{"formula": "GeB3", "sg": "Imma", "xc": "DFT-HSE06", "calculated band-gap energy [eV]": 2.35}
{"formula": "sinoite (disilicon dinitride oxide)", "case": "F_{O}", "xc": "DFT-HSE06", "remark": "shallow levels aren't counted", "highest thermodynamically stable charge state [e]": 1, "lowest stable charge state [e]": -1}
{"formula": "Bi3O3S", "sg": "R-3", "case": "holes", "xc": "HSE06 with spin–orbit coupling", "thermopower at room temperature for a doping level of 1e+18 cm⁻³ [μV K⁻¹]": 0, "thermopower at room temperature for a doping level of 1e+19 cm⁻³ [μV K⁻¹]": 0, "thermopower at room temperature for a doping level of 1e+20 cm⁻³ [μV K⁻¹]": 4, "thermopower at room temperature for a doping level of 1e+21 cm⁻³ [μV K⁻¹]": 20}
{"formula": "trigonal Hg5Cd41Te", "sg": "P3, trigonal", "xc": "r2SCAN+rVV10", "V/N [Å3/atom]": 22.3}
{"formula": "orthorhombic V2Mo2O11", "sg": "Imm2, orthorhombic", "xc": "r2SCAN+rVV10", "static dielectric constant": 21.5}
{"formula": "hexagonal Pt2InSn", "sg": "P-6m2, hexagonal", "xc": "DFT-r2SCAN", "average atomic basin volume of platinum from Bader analysis [Å^3]": 22.7, "average atomic basin volume of indium from Bader analysis [Å^3]": 17.3, "average atomic basin volume of tin from Bader analysis [Å^3]": 18.5}
{"formula": "monoclinic Na2CaPuBr8", "sg": "P2/m, monoclinic", "xc": "r2SCAN+U", "magnetization [T]": 0.12}
{"formula": "BaSrTiSnO6", "sg": "F-43m", "xc": "PBE0", "net spin moment [Bohr magnetons per atom]": 0.00}
{"formula": "tetragonal Hf3GeO8", "sg": "I-42m, tetragonal", "case": "using the Hf3SiO8 cell parameters", "xc": "DFT-HSE06", "mean nearest-neighbor separation [angstrom]": 1.924, "average Ge-site bond length (4 nearest neighbors) [angstrom]": 1.764}
{"formula": "trigonal MgSb2Te4", "sg": "P-3m1, trigonal", "xc": "DFT-HSE06", "calculated band-gap energy [eV]": 0.78}
{"formula": "BaLaAu2", "sg": "Pmn21", "xc": "DFT-r2SCAN", "DOS(EF) (with SOC) [per eV per atom]": 0.81}
{"formula": "orthorhombic TiTa2Ru", "sg": "Immm, orthorhombic", "xc": "AM05", "V/N [Å3/atom]": 15.9}
{"formula": "cubic LaYScMg", "sg": "F-43m, cubic", "xc": "DFT-r2SCAN", "number of 3d electrons per scandium atom in filled states": 1.6, "EF-referenced center of mass of the occupied Sc 3d partial DOS [eV]": -0.89}
{"formula": "trigonal CaMnIrO6", "sg": "P-31c, trigonal", "xc": "DFT-r2SCAN", "shear modulus [GPa]": 54, "Young's modulus [GPa]": 140}
{"formula": "cubic ScPdPtGa", "sg": "F-43m, cubic", "case": "Va_{Pt}^{0}, Pt-rich", "xc": "DFT-r2SCAN", "ΔEf without atomic relaxation [eV]": 1.85}
{"formula": "orthorhombic ordered Si0.5Sn0.5O2", "sg": "Cmmm, orthorhombic", "xc": "DFT-HSE06", "V/N [Å3/atom]": 9.8}